DFT results

Task: estimate the DFT (r2SCAN) result for a neutral vacant sulfur site in Y2CaS4 [Pnma, no. 62] (site 4c at 0.03 0.25 0.88, S-rich).
Answer: formation energy 4.59 eV

Q: What does hybrid DFT (HSE06) give for a random alloy of Te1−xOx (x = 0.067) [P3121, no. 152] (remark: The cell didn't keep the structure that is given, since its atoms moved up to 0.9 Å from their sites, so its values are those of a distorted form)?
A: The calculated band gap is 0.62 eV.

Task: estimate the PBE0 result for a vacancy of Hf next to a vacancy of O in HfSiO4 [I41/amd].
Answer: transition level above valence band (0/-2) 2.11 eV and transition level above valence band (-2/-3) 5.16 eV

Task: estimate the r²SCAN+rVV10 result for GdPtBi [F-43m].
Answer: elastic constant (C11) 163 GPa, elastic constant (C12) 67.4 GPa and elastic constant (C44) 44.2 GPa

Q: What does DFT (r2SCAN) give for Ru5TaSi4 [P4/mmm, no. 123]?
A: The lattice constant a is 2.908 Å, the lattice constant c is 15.37 Å, the density is 10.20 g/cm³, the mean distance to the nearest neighbour is 2.512 Å and the shortest distance between two atoms is 2.450 Å.

Task: estimate the r²SCAN+rVV10 result for a-Al0.76Si0.12Zr0.12Ox (remark: a learned potential made the glass).
Answer: harmonic heat capacity (500 K) 0.895 J/(g K) and harmonic heat capacity (600 K) 0.943 J/(g K)

Task: estimate the MS0 result for La2AlGe [Amm2].
Answer: volume 27.7 Å³ per atom

Q: What does rVV10 give for C10H8Cl2AgI2N2 [P-1, no. 2] (-2.4% biaxial strain in the (001) plane)?
A: The volume is 13.3 Å³ per atom.

In the lab, Ca3AlSb3 (Pnma) shows a density of 4.14 g/cm³ (theoretical density from unit cell).
Q: What does DFT (r2SCAN) give for Ca3AlSb3 [Pnma]?
A: The density is 4.09 g/cm³, the energy above competing phases is -16 meV/atom and the cohesive energy is 3.52 eV/atom.

Task: estimate the DFT (PBEsol) result for BeNaAs [P4/nmm, no. 129].
Answer: lowest optical phonon at the zone centre (negative if imaginary) 101.6 cm⁻¹, mean electronic relative permittivity 8.496, mean lattice thermal conductivity at 300 K 8.415 W/(m K), lattice thermal conductivity across the c axis at 300 K 10.79 W/(m K), mean lattice thermal conductivity at 300 K with a single isotope of each element 8.415 W/(m K) and long-wavelength refractive index (mean over directions) 2.915

Task: estimate the DFT (r2SCAN) result for IrRhRuV [Pmmm, no. 47].
Answer: resistivity times mean free path along worst axis 7.99 ×10⁻¹⁶ Ω m²

Q: What does PET-MAD-S 1.6 (machine-learned potential) give for SnMg2GeAs4 [I-4, no. 82] (remark: without LO-TO splitting)?
A: The highest zone-center phonon frequency is 297 cm⁻¹.

Task: estimate the DFT (r2SCAN) result for GaMn3Hf2 [P63/mmc, no. 194].
Answer: sizes of spin moments (with spin-orbit coupling, Hf) 0.37 μB and sizes of spin moments (with spin-orbit coupling, Mn) 3.27 μB

Task: estimate the DFT (r2SCAN) result for CrMnZnS4 [Imma, no. 74].
Answer: magnetisation 0.64 T and spin polarisation at Fermi level 100 %

Q: What does r²SCAN+rVV10 give for YRhGaSb3 [P3m1]?
A: The formation energy is -0.69 eV per atom.

Q: What does DFT (PBEsol) give for AlZn5Ag2 [Pbam, no. 55] (+3% biaxial strain in the (010) plane)?
A: The volume is 15.4 Å³ per atom.